Simulation summary

r2SCAN+U predicts that monoclinic Na₂LaFeO₆ in P2₁/m, No. 11 (remark: the crystal is unstable) has an O₂ release energy of -3.14 eV per molecule.

DFT (r2SCAN) gives tetragonal strontium zirconate in I4/mcm, No. 140 (remark: the crystal is unstable) an O₂ release energy of 11.91 eV per molecule.